DFT results

With r2SCAN with spin–orbit coupling, we obtain for electrons in Dy1 Li1 S2 (#166) a peak τ-scaled power factor σS²/τ at 300 K of 11 ×10¹⁰ W/(m K² s), a peak τ-scaled power factor σS²/τ at 600 K of 31 ×10¹⁰ W/(m K² s) and a peak τ-scaled power factor σS²/τ at 900 K of 56 ×10¹⁰ W/(m K² s).
With r2SCAN with spin–orbit coupling, we obtain for holes in B1 S3 Sn1 (#14) a peak τ-scaled power factor σS²/τ at 300 K of 17 ×10¹⁰ W/(m K² s), a peak τ-scaled power factor σS²/τ at 600 K of 24 ×10¹⁰ W/(m K² s) and a peak τ-scaled power factor σS²/τ at 900 K of 29 ×10¹⁰ W/(m K² s).
With HSE06 with spin–orbit coupling, we obtain for holes in As1 Ce1 F1 O4 (#62) a peak τ-scaled power factor σS²/τ at 300 K of 6.0 ×10¹⁰ W/(m K² s), a peak τ-scaled power factor σS²/τ at 600 K of 11 ×10¹⁰ W/(m K² s) and a peak τ-scaled power factor σS²/τ at 900 K of 13 ×10¹⁰ W/(m K² s).
With HSE06 with spin–orbit coupling, we obtain for electrons in BaZrN2 (P4/nmm) a peak τ-scaled power factor σS²/τ at 300 K of 6.9 ×10¹⁰ W/(m K² s), a peak τ-scaled power factor σS²/τ at 600 K of 13 ×10¹⁰ W/(m K² s) and a peak τ-scaled power factor σS²/τ at 900 K of 20 ×10¹⁰ W/(m K² s).
With r2SCAN with spin–orbit coupling, we obtain for holes in huntite-type yttrium gallium borate (remark: The holes are so heavy that they may hop rather than move in bands, which the calculation assumes) a peak τ-scaled power factor σS²/τ at 300 K of 13 ×10¹⁰ W/(m K² s), a peak τ-scaled power factor σS²/τ at 600 K of 15 ×10¹⁰ W/(m K² s) and a peak τ-scaled power factor σS²/τ at 900 K of 15 ×10¹⁰ W/(m K² s).
With HSE06 with spin–orbit coupling, we obtain for electrons in As4 Cd2 Si1 Sn1 (#82) a peak τ-scaled power factor σS²/τ at 300 K of 0.96 ×10¹⁰ W/(m K² s), a peak τ-scaled power factor σS²/τ at 600 K of 2.6 ×10¹⁰ W/(m K² s) and a peak τ-scaled power factor σS²/τ at 900 K of 6.5 ×10¹⁰ W/(m K² s).
Calculations on electrons in Y4TiO4Se4 (C2/m) with HSE06 with spin–orbit coupling yield a peak τ-scaled power factor σS²/τ at 300 K of 15 ×10¹⁰ W/(m K² s), a peak τ-scaled power factor σS²/τ at 600 K of 25 ×10¹⁰ W/(m K² s) and a peak τ-scaled power factor σS²/τ at 900 K of 29 ×10¹⁰ W/(m K² s).
Calculations on holes in Al1 Ga4 Sb5 (#160) with r2SCAN with spin–orbit coupling (remark: The undoped crystal's own electrons and holes change the coefficient by 10 μV/K or more up to 10¹⁸ per cm³ at 600 K and up to 10¹⁹ at 900 K, and the second set's often at heavier doping and lower temperature too. Those values, of which some even have their sign reversed, hang on the gap, and on giving electrons and holes the same relaxation time. r2SCAN usually makes a gap too narrow. HSE06 gives these bands a gap of 0.76 eV) yield a peak thermoelectric power factor per relaxation time at 600 K for a thermopower magnitude of 100 μV/K or more of 10 ×10¹⁰ W/(m K² s) and a peak thermoelectric power factor per relaxation time at 900 K for a thermopower magnitude of 100 μV/K or more of 22 ×10¹⁰ W/(m K² s).
With r2SCAN with spin–orbit coupling, we obtain for holes in zircon-type lanthanum vanadate a peak τ-scaled power factor σS²/τ at 300 K of 30 ×10¹⁰ W/(m K² s), a peak τ-scaled power factor σS²/τ at 600 K of 52 ×10¹⁰ W/(m K² s) and a peak τ-scaled power factor σS²/τ at 900 K of 61 ×10¹⁰ W/(m K² s).
With HSE06 with spin–orbit coupling, we obtain for electrons in Th2B2C3 (Pnnm) a peak τ-scaled power factor σS²/τ at 600 K of 11 ×10¹⁰ W/(m K² s) and a peak τ-scaled power factor σS²/τ at 900 K of 19 ×10¹⁰ W/(m K² s).
With HSE06 with spin–orbit coupling, we obtain for holes in Ca(NH2)2 (calcium amide) (#14) a peak τ-scaled power factor σS²/τ at 300 K of 27 ×10¹⁰ W/(m K² s), a peak τ-scaled power factor σS²/τ at 600 K of 53 ×10¹⁰ W/(m K² s) and a peak τ-scaled power factor σS²/τ at 900 K of 61 ×10¹⁰ W/(m K² s).
Calculations on electrons in BaGeF6 (barium hexafluorogermanate) (#166) with r2SCAN with spin–orbit coupling yield a peak τ-scaled power factor σS²/τ at 300 K of 3.2 ×10¹⁰ W/(m K² s), a peak τ-scaled power factor σS²/τ at 600 K of 8.7 ×10¹⁰ W/(m K² s) and a peak τ-scaled power factor σS²/τ at 900 K of 15 ×10¹⁰ W/(m K² s).